Simulation summary

[r2SCAN+rVV10] monoclinic ordered Cs0.4Li0.6Br [C2/m, No. 12]: 44 component of the elastic stiffness tensor in Voigt notation = 7.7 GPa, 55 component of the elastic stiffness tensor in Voigt notation = 10.4 GPa, 66 component of the elastic stiffness tensor in Voigt notation = 13.1 GPa, 15 component of the elastic stiffness tensor in Voigt notation = -0.2 GPa, 25 component of the elastic stiffness tensor in Voigt notation = -1.0 GPa, 35 component of the elastic stiffness tensor in Voigt notation = 1.6 GPa